Simulation summary

* monoclinic SnCdMgSeS2 [Cm, no. 8]: PET-OMat-S (machine-learned potential) Voigt–Reuss–Hill shear modulus 26.13 GPa, VRH-averaged elastic modulus E 67.74 GPa, maximum phonon frequency at Γ (simulation cell) 266.9 cm-1, mixing energy relative to MgCdSnS3 and MgCdSnSe3 in the P3m1 structure 4.219 meV/atom, VRH Poisson's ratio 0.296, polycrystalline longitudinal sound velocity 4.273 km s⁻¹
* cubic AlNiMoTa [F-43m, no. 216]: SevenNet-0 (machine-learned potential) Voigt–Reuss–Hill shear modulus 31.94 GPa, VRH-averaged elastic modulus E 90.96 GPa, second-order elastic constant C11 222.6 GPa, second-order elastic constant C12 187.4 GPa, second-order elastic constant C44 47.55 GPa, VRH Poisson's ratio 0.424
* hexagonal InNiBa [P-6m2, no. 187]: PET-OMat-S (machine-learned potential) Voigt–Reuss–Hill shear modulus 6.00 GPa, VRH-averaged elastic modulus E 17.08 GPa, second-order elastic constant C11 54.73 GPa, second-order elastic constant C12 52.47 GPa, second-order elastic constant C13 20.85 GPa, second-order elastic constant C33 46.74 GPa
* rhombohedral Mo2WV2 [R-3m, no. 166]: PET-OMat-S (machine-learned potential) Voigt–Reuss–Hill shear modulus 74.04 GPa, VRH-averaged elastic modulus E 200.9 GPa, second-order elastic constant C11 326.4 GPa, second-order elastic constant C12 178.2 GPa, second-order elastic constant C13 195.4 GPa, second-order elastic constant C33 312.0 GPa
* CuAu7Ag2 [C2]: PET-OMat-S (machine-learned potential) Voigt–Reuss–Hill shear modulus 17.25 GPa, VRH-averaged elastic modulus E 49.43 GPa, maximum phonon frequency at Γ (simulation cell) 158.2 cm-1, mixing energy relative to Au4Ag and Cu4Ag in the Immm structure -10.83 meV/atom, VRH Poisson's ratio 0.433, polycrystalline longitudinal sound velocity 3.026 km s⁻¹
* trigonal ZrSrP2O8 [P-3m1, no. 164]: MACE-MPA-0+D3(BJ) (machine-learned potential) Voigt–Reuss–Hill shear modulus 34.69 GPa, VRH-averaged elastic modulus E 89.07 GPa, second-order elastic constant C11 152.4 GPa, second-order elastic constant C12 87.92 GPa, second-order elastic constant C13 29.93 GPa, second-order elastic constant C33 79.43 GPa
* rhombohedral ordered Fe3Sn0.5Si0.5 [R-3m, no. 166]: SevenNet-l3i5 (machine-learned potential) Voigt–Reuss–Hill shear modulus 43.36 GPa, VRH-averaged elastic modulus E 119.2 GPa, second-order elastic constant C11 259.7 GPa, second-order elastic constant C12 129.4 GPa, second-order elastic constant C13 96.88 GPa, second-order elastic constant C33 259.6 GPa
* orthorhombic ordered Mo0.5W1.5Ta [Amm2, no. 38]: EAM (force field) Voigt–Reuss–Hill shear modulus 115.0 GPa, VRH-averaged elastic modulus E 299.9 GPa, VRH Poisson's ratio 0.303, polycrystalline longitudinal sound velocity 4.897 km s⁻¹, shear sound speed (polycrystalline) 2.602 km s⁻¹, θ_D from elastic constants 340.4 K
* trigonal Ga3AuSc2 [P3m1, no. 156]: PET-OMAD-S (machine-learned potential) Voigt–Reuss–Hill shear modulus 53.60 GPa, VRH-averaged elastic modulus E 134.9 GPa, second-order elastic constant C11 177.0 GPa, second-order elastic constant C12 86.43 GPa, second-order elastic constant C13 49.50 GPa, second-order elastic constant C33 133.7 GPa
* orthorhombic Nb2CaKO6 [Cmmm, no. 65]: SevenNet-0 (machine-learned potential) Voigt–Reuss–Hill shear modulus 77.31 GPa, VRH-averaged elastic modulus E 198.5 GPa, VRH Poisson's ratio 0.284, polycrystalline longitudinal sound velocity 7.498 km s⁻¹, shear sound speed (polycrystalline) 4.119 km s⁻¹, θ_D from elastic constants 579.1 K
* rhombohedral MoHfTaP3 [R3, no. 146]: DFT-PBEsol Voigt–Reuss–Hill shear modulus 128.2 GPa, VRH-averaged elastic modulus E 316.0 GPa, second-order elastic constant C11 291.9 GPa, second-order elastic constant C12 104.8 GPa, second-order elastic constant C13 151.3 GPa, second-order elastic constant C33 418.1 GPa
* Sc4FeZn [P4/mmm]: MACE-MPA-0 (machine-learned potential) Voigt–Reuss–Hill shear modulus 29.59 GPa, VRH-averaged elastic modulus E 75.48 GPa, second-order elastic constant C11 107.6 GPa, second-order elastic constant C12 21.71 GPa, second-order elastic constant C13 43.52 GPa, second-order elastic constant C33 72.85 GPa
* cubic PbCd3Se4 [Pm-3m, no. 221], in the unit cell of Cd3PbS4: PET-MAD-S 1.6 (machine-learned potential) Voigt–Reuss–Hill shear modulus 33.32 GPa, VRH-averaged elastic modulus E 89.81 GPa, second-order elastic constant C11 190.3 GPa, second-order elastic constant C12 52.40 GPa, second-order elastic constant C44 19.51 GPa, VRH Poisson's ratio 0.348
* monoclinic ordered Sr0.5Ca0.5PtO3 [C2/m, no. 12]: SevenNet-0 (machine-learned potential) Voigt–Reuss–Hill shear modulus 59.18 GPa, VRH-averaged elastic modulus E 155.5 GPa, VRH Poisson's ratio 0.314, polycrystalline longitudinal sound velocity 5.133 km s⁻¹, shear sound speed (polycrystalline) 2.675 km s⁻¹, θ_D from elastic constants 385.8 K
* trigonal Ga2Zn2YSr [P-3m1, no. 164]: PET-OMat-S (machine-learned potential) Voigt–Reuss–Hill shear modulus 32.79 GPa, VRH-averaged elastic modulus E 79.11 GPa, second-order elastic constant C11 114.3 GPa, second-order elastic constant C12 13.36 GPa, second-order elastic constant C13 23.23 GPa, second-order elastic constant C33 65.15 GPa
* tetragonal CuBaAs [I4_1md, no. 109]: MACE-MPA-0 (machine-learned potential) Voigt–Reuss–Hill shear modulus 29.16 GPa, VRH-averaged elastic modulus E 71.93 GPa, second-order elastic constant C11 77.57 GPa, second-order elastic constant C12 25.42 GPa, second-order elastic constant C13 24.79 GPa, second-order elastic constant C33 102.4 GPa
* tetragonal TiBaSe3 [I4/mcm, no. 140]: PET-MAD-S 1.6 (machine-learned potential) Voigt–Reuss–Hill shear modulus 28.58 GPa, VRH-averaged elastic modulus E 74.50 GPa, second-order elastic constant C11 99.47 GPa, second-order elastic constant C12 34.20 GPa, second-order elastic constant C13 49.55 GPa, second-order elastic constant C33 106.1 GPa
* SrMgC2O6 [R-3]: DFT-PBEsol Voigt–Reuss–Hill shear modulus 36.86 GPa, VRH-averaged elastic modulus E 96.96 GPa, second-order elastic constant C11 190.7 GPa, second-order elastic constant C12 68.83 GPa, second-order elastic constant C13 57.84 GPa
* monoclinic AgLiAsCl6 [C2, no. 5]: SevenNet-l3i5 (machine-learned potential) Voigt–Reuss–Hill shear modulus 4.40 GPa, VRH-averaged elastic modulus E 10.68 GPa, VRH Poisson's ratio 0.214, polycrystalline longitudinal sound velocity 2.189 km s⁻¹, shear sound speed (polycrystalline) 1.321 km s⁻¹, θ_D from elastic constants 140.8 K
* orthorhombic In2CuAgTe2S2 [Fmm2, no. 42]: PET-MAD-S 1.6 (machine-learned potential) Voigt–Reuss–Hill shear modulus 16.44 GPa, VRH-averaged elastic modulus E 44.62 GPa, maximum phonon frequency at Γ (simulation cell) 280.5 cm-1, mixing energy relative to AgCuIn2S4 and AgCuIn2Te4 in the I-42m structure 35.48 meV/atom, VRH Poisson's ratio 0.357, polycrystalline longitudinal sound velocity 3.660 km s⁻¹
* tetragonal MoNb7W4 [I4/mmm, no. 139]: SevenNet-l3i5 (machine-learned potential) Voigt–Reuss–Hill shear modulus 41.78 GPa, VRH-averaged elastic modulus E 118.0 GPa, second-order elastic constant C11 286.7 GPa, second-order elastic constant C12 204.8 GPa, second-order elastic constant C13 190.9 GPa, second-order elastic constant C33 278.0 GPa
* Cs2BaZn2Te4 [C2/m]: SevenNet-0+D3(BJ) (machine-learned potential) Voigt–Reuss–Hill shear modulus 7.31 GPa, VRH-averaged elastic modulus E 18.88 GPa, VRH Poisson's ratio 0.292, polycrystalline longitudinal sound velocity 2.212 km s⁻¹, shear sound speed (polycrystalline) 1.198 km s⁻¹, θ_D from elastic constants 118.5 K
* CaSnCl4 [C2/m]: r2SCAN+rVV10 Voigt–Reuss–Hill shear modulus 9.33 GPa, VRH-averaged elastic modulus E 24.05 GPa, VRH Poisson's ratio 0.288
* cubic InNiPdMg [F-43m, no. 216]: PET-OMat-S (machine-learned potential) Voigt–Reuss–Hill shear modulus 27.66 GPa, VRH-averaged elastic modulus E 76.37 GPa, second-order elastic constant C11 115.9 GPa, second-order elastic constant C12 101.6 GPa, second-order elastic constant C44 62.08 GPa, VRH Poisson's ratio 0.380